Simulation summary

δ-Pd2Al3 (P-3m1); r²SCAN+rVV10; unit cell volume: 79.00 Å³; number of atoms in the cell: 5; volume per atom: 15.80 Å³